First-principles data

* SrHfO3/La0.5Bi0.5Ga0.5In0.5O3, pseudomorphic on SrHfO3(001): a dielectric-dependent hybrid + spin-orbit coupling Ev(SrHfO3) - Ev(La0.5Bi0.5Ga0.5In0.5O3) -0.943 eV, calculated energy gap of SrHfO3 6.437 eV, calculated energy gap of La0.5Bi0.5Ga0.5In0.5O3 3.920 eV
* Al0.1875Ga0.8125N/In0.0625Al0.375Ga0.5625N on Al0.1875Ga0.8125N(10−10): HSE06 + spin-orbit coupling (remark: this method failed a lab check: barrier for holes) Ev(Al0.1875Ga0.8125N) - Ev(In0.0625Al0.375Ga0.5625N) 0.0459 eV
* β-Al0.25In0.25Ga1.5O3/β-Ga2O3, pseudomorphic on β-Al0.25Ga1.75O3(010): a dielectric-dependent hybrid + spin-orbit coupling (remark: this method failed a lab check: barrier for holes) Ev(β-Al0.25In0.25Ga1.5O3) - Ev(β-Ga2O3) 0.058 eV
* β-Ga2O3/β-(AlxGa1−x)2O3 (x = 0.375), pseudomorphic on β-Al0.75Ga1.25O3(−201): a dielectric-dependent hybrid + spin-orbit coupling (remark: this method failed a lab check: barrier for holes) Ev(β-Ga2O3) - Ev(β-Al0.75Ga1.25O3) 0.139 eV